DFT results

SrCa<sub>2</sub>Te<sub>3</sub> (P-3m1), (10-10) slab, d<sub>slab</sub> = 11.8 Å by HSE06 -> surface ionization energy 4.11 eV